Calculated properties

With r²SCAN+rVV10, we obtain for Fm-3m BaF2(110) on monolayer HfS2 (remark: an idealized interface; this method failed its lab check) an inverse interface capacitance (electronic and ionic response) of 6.8 m²/F and an extra SiO₂-equivalent thickness with electronic and lattice screening of 2.3 Å.
Calculations on tetragonal Al2Pd (I4/mmm) with DFT-r2SCAN yield a CIE 1976 lightness of 77, a CIELAB a* (+ red, − green) of 3, a CIELAB b* of -3 and a CIE 1976 a,b chroma of 5.
Calculations on triclinic C7H9NO2Se (P1) (+2.4% strain along [001], no Poisson relaxation) with HSE06+D3 (remark: doubtful: a control may not isolate what it is meant to, or may not be quite as described) yield a computed band gap of 5.22 eV.
Calculations on tetragonal Bi8AuZnRh2 (I4/mmm) with HSE03 yield a computed band gap of 0.00 eV.
With DFT-r2SCAN, we obtain for the (11-20) surface of La2NiCuO6 (R-3) (10.9 Å film) a mean nearest-neighbour distance of 1.980 Å, a film thickness (nucleus to nucleus) of 10.17 Å and a smallest interatomic separation of 1.806 Å.
Calculations on orthorhombic Zn4La3Si4 (Immm) with DFT-r2SCAN yield a modulus of rigidity (G) of 61.2 GPa, a modulus of elasticity of 148 GPa, a Poisson's ratio (μ) of 0.21, a density ρ of 5.82 g/cc, a K of 85.5 GPa and an elastic anisotropy (universal index) of 0.25.
Calculations on sodalite-type Al3Li4Si3O12Cl with DFT-r2SCAN yield a dominant Raman mode frequency of 546 cm-1, a percent area of the most intense Raman band of 62, a scattering efficiency of the strongest Raman line of 29 ×10⁻⁹ per cm per sr, a total Raman scattering efficiency of 47 ×10⁻⁹ per cm per sr and an average electronic contribution to the dielectric constant of 2.36.
With r²SCAN+rVV10, we obtain for monoclinic C6H11N3O3 (P2_1) a K0 of 16 GPa.
With DFT-r2SCAN, we obtain for orthorhombic FeTiZr (Imma) a reflectance at 450 nm of 53 %, a reflectance at 550 nm of 60 %, a reflectance at 633 nm of 60 % and a reflectance at 650 nm of 60 %.
With DFT-r2SCAN, we obtain for tetragonal Ga4AuPt3La2 (P-4m2) a modulus of rigidity (G) of 18.7 GPa, a modulus of elasticity of 53.3 GPa, a Poisson's ratio (μ) of 0.43, a density ρ of 11.2 g/cc, a K of 120 GPa and an elastic anisotropy (universal index) of 6.1.
Calculations on tetragonal VNa4S4 (I-42m) with r²SCAN+rVV10 yield an energy above the hull (EAH) of 88 meV/atom, a cohesive energy of 3.60 eV atom⁻¹ and a density ρ of 1.95 g/cc.
With r²SCAN+rVV10, we obtain for orthorhombic ZnBaGeSe4 (Ama2) an elastic modulus c11 of 49.9 GPa, an elastic modulus c12 of 19.6 GPa, an elastic modulus c13 of 17.5 GPa, an elastic modulus c22 of 50.9 GPa, an elastic modulus c23 of 19.0 GPa and an elastic modulus c33 of 75.9 GPa.
Calculations on holes in the valence band of monoclinic CuLaSe2 (P2_1/c) with r²SCAN + spin-orbit coupling yield a maximum power factor divided by relaxation time at room temperature of 4.2 ×10¹⁰ W/(m K² s), a maximum power factor divided by relaxation time at 600 K of 13 ×10¹⁰ W/(m K² s) and a maximum power factor divided by relaxation time at 900 K of 21 ×10¹⁰ W/(m K² s).
With r²SCAN+rVV10, we obtain for tetragonal Bi2FeLa4 (I4/mmm) a N(EF) including spin-orbit coupling of 0.69 per eV per atom.
Calculations on the point defect Sb(S) (next to 1 Cu and 3 Ti) in rhombohedral CrTi3Cu2S8 (R-3m) (1 out of 16) with DFT-PBEsol (remark: not the ground state) yield an energy of substitution of 2.61 eV.
Calculations on cubic Bi4SnSr4 (P-43n) with r²SCAN+rVV10 yield a magnetic moment of 0.00 μB per atom.